Calculated properties

r2SCAN predicts that Rb2AgPu3O12 (space group R-3m) has a total magnetic moment per atom of 0.06 μ_B/atom. SevenNet-0 (machine-learned potential) predicts that rhombohedral Be₂Zn₃Se₄Te (space group #160) has a shear modulus (VRH average) of 24.15 GPa, a VRH-averaged elastic modulus E of 64.30 GPa, a stiffness matrix element C11 of 98.14 GPa, a stiffness matrix element C12 of 48.11 GPa, a stiffness matrix element C13 of 41.69 GPa and a stiffness matrix element C33 of 111.5 GPa. HSE06 predicts that orthorhombic Cs₂ZnPb (space group #63) has a calculated electronic band gap of 0.62 eV. BEEF-vdW predicts that SiGe (space group Fmmm) has an atomic volume of 23.3 Å³/atom. r2SCAN gives cubic BiBAsO₃(BO₃) (space group #198) a formation energy per atom of -1.87 eV atom⁻¹. HSE06 gives Ge in place of Si at the interface of WSi2(110) on Si(111) (1.95×10¹⁴ per cm²) (remark: the contact is strongly strained; an idealized interface; the same calculation in r2SCAN failed its lab check) a relative energy when substituting for Si in the bulk-like region of Si (main interface site = 0) of 0.04 eV, a substitutional impurity energy in the third atomic plane of silicon, referenced to the principal interface site of 0.02 eV, an energy at the substitutional site in the second Si atomic layer relative to the main interface site of 0.00 eV and a relative energy (Si site in bulk-like WSi₂ vs. main interface site) of 0.87 eV. r2SCAN gives orthorhombic Ba₂AgO₃ (space group #71) an average Bader volume of Ag of 17.8 Å³, an average Bader volume of Ba of 23.7 Å³ and an average Bader volume of O of 14.6 Å³. Experiment gives BBr3 (P63/m) a density of 3.41 g/cm³ (hexagonal, calculated from unit cell). r2SCAN+rVV10 predicts that hexagonal tribromoborane (space group #176) has an E above hull of 0.0 meV atom⁻¹, an E_coh of 3.24 eV atom⁻¹ and a volumetric mass density of 3.50 g/cm3. r2SCAN+rVV10 gives a (001)-oriented triclinic NaP₁₅ surface (space group #2) (P-terminated, with 2 P, 2 P, P and P beneath) a surface energy γ of 0.18 J/m². r2SCAN predicts that orthorhombic Zr₂Ir (space group #62) has a density of states at the Fermi level of 0.77 per eV per atom. r2SCAN+rVV10 predicts that trigonal LiBiTeI₂ (space group #156) has a formation energy per atom of -0.75 eV atom⁻¹. r2SCAN gives beta-MoSi2 (space group P6222) (+3% uniaxial strain along [0001]) an elastic strain energy of 12.93 meV atom⁻¹ and a uniaxial tensile stress (negative in compression) of 10.17 GPa. r2SCAN gives a (112̄0)-oriented rhombohedral ZnInPS surface (space group #160) a surface energy γ of 0.54 J/m². r2SCAN gives Ba2DySbO6 (space group Fm-3m) a m_e* (DOS) of 0.40 m_e, a conduction-band effective DOS at 300 K of 6.4e+18 cm^-3, an energy separation to the next conduction band of 0.57 eV, a hole eff. mass of 2.2 m_e, a m*_DOS,h of 7.3 m_e and a N_V (300 K) of 4.9e+20 cm^-3. r2SCAN gives orthorhombic La₆InGa₅ (space group #71) an ε″ (interband, 0.5 eV) of 11, an ε″ (interband, 0.75 eV) of 29, an ε″ (interband, 1 eV) of 50, an ε″ (interband, 1.25 eV) of 51, an ε″ (interband, 1.5 eV) of 40 and an ε″ (interband, 2 eV) of 25. r2SCAN gives monoclinic CuAsTe (space group #11) a total magnetic moment per atom of 0.00 μ_B/atom.